crystal & symmetry & functional & cell volume (Z = 2) [Å³] \\
\hline
monoclinic ScSbSe3 & P21/m, No. 11 & HSE06+D3(BJ) & 247.6 \\